Simulation summary

DFT-PBEsol predicts that BNi2Pd4Ti2 in I4/mmm has a cell volume of 236.0 Å³ and a number of atoms in the cell of 18.
DFT-PBEsol predicts that Au3BaO6Sr2 in C2/m has a cell volume (Z = 2) of 490.4 Å³.
DFT-r2SCAN gives defect chalcopyrite CdGa2S4 in I-4 a unit cell volume (Z = 2) of 319.8 Å³.
PET-OMat-S (machine-learned potential) gives B2Mo2Ta in P4/mbm a volume of the conventional unit cell of 119.0 Å³ and a number of formula units Z of 2.